crystal & symmetry & case & theory & 300 K charge-carrier drift mobility parallel to the a-axis [cm²/Vs] & carrier drift mobility in the c direction at room temperature [cm²/Vs] \\
\hline
wurtzite CdSe & P6$_3$mc & n-type conduction & PBEsol on HSE06 bands + spin-orbit coupling & 1000 & 980 \\